DFT results

RbS3TlZr (P2_1/m)
functional: r2SCAN+rVV10
layer electron affinity: 3.27 eV
layer thickness between outermost nuclei: 9.94 Å
layer strain when freed: 0.0 %
layer spacing in the crystal: 10.18 Å
shortest contact between layers: 3.57 Å

Br4GeIIn (C2/m)
functional: r2SCAN+rVV10
layer electron affinity: 4.14 eV
layer thickness between outermost nuclei: 4.27 Å
layer spacing in the crystal: 5.86 Å
shortest contact between layers: 3.38 Å

GaSbO3 (R-3)
functional: r2SCAN+rVV10
layer electron affinity: 1.26 eV
layer thickness between outermost nuclei: 4.07 Å
layer strain when freed: 0.0 %
layer spacing in the crystal: 6.75 Å
shortest contact between layers: 3.94 Å

SeSnTe (C2/m)
functional: r2SCAN+rVV10
layer electron affinity: 5.36 eV
layer thickness between outermost nuclei: 3.56 Å
layer spacing in the crystal: 6.47 Å
shortest contact between layers: 3.77 Å